Simulation summary

formula	space group	case	method	result
ErPdAs	Pnma	-	r2SCAN meta-GGA	Er-5d N(E_F) per eV per Er atom 0.031; Pd-4d N(E_F) per eV per Pd atom 0.005; As-4s N(E_F) per eV per As atom 0.00; As-4p N(E_F) per eV per As atom 0.004
BaMnO2At	Cmcm	-	r2SCAN+U+rVV10	unsigned quadrupole coupling constant (QCC) of Mn 79.5 MHz; maximum manganese nuclear quadrupole resonance (NQR) frequency 23.6 MHz; electric field gradient V_zz at O -3.50 ×10²¹ V/m²; oxygen electric field gradient (EFG) asymmetry parameter 0.44; unsigned quadrupole coupling constant (QCC) of O 2.17 MHz; maximum oxygen nuclear quadrupole resonance (NQR) frequency 0.627 MHz
Co3Ni7	C2/m	-	r2SCAN meta-GGA	Co-3d N(E_F) per eV per Co atom 1.04; Ni-3d N(E_F) per eV per Ni atom 0.70
RhSn2	I4/mcm	Ga substituting for Sn, 1 in 16	r2SCAN meta-GGA	DOS within ~0.4 eV of E_F 0.362 states/eV per atom
ZnMn3O4	P-43m	-	r2SCAN+U	heat of formation -1.9 eV per atom
Ti4C3	C2/m	-	r2SCAN meta-GGA	ρ(300 K) 29 uOhm cm
InAl2P3	Imm2	-1.2% biaxial strain in the (001) plane	HSE06 hybrid DFT	computed direct gap E_g,dir 2.330 eV
AgCrF6	P-1	-	r2SCAN+U	heat of formation -2.2 eV per atom